| compound | symmetry | method | remark | result |
|---|---|---|---|---|
| Cu$_{2}$Sc$_{3}$ | P4/mmm, No. 123 | r²SCAN | - | stiffness coefficient c$_{11}$ 132 GPa; stiffness coefficient c$_{12}$ 58.0 GPa; stiffness coefficient c$_{13}$ 56.2 GPa; stiffness coefficient c$_{33}$ 129 GPa; stiffness coefficient c$_{44}$ 48.9 GPa; stiffness coefficient c$_{66}$ 43.0 GPa |
| a-Fe–B–P (56 at.% Fe, 35 at.% B and 9 at.% P) | - | r²SCAN | a learned potential made the glass | density 6.55 g/cc |
| In$_{3}$NP$_{2}$ | C222, No. 21 | TM | doubtful: it includes the strain energy of another functional's geometry | formation energy -0.01 eV per atom |
| amorphous Si76C16H8 at 2.123 g/cm³ | - | r²SCAN with HSE06's shift | a learned potential made the glass; this method failed a lab check: refractive index | refractive index at 633 nm 3.667 |